Crystal; Space group; Method; Theoretical least direct gap [eV]
AgLi2KBr4; I-42m; r²SCAN+rVV10; 3.56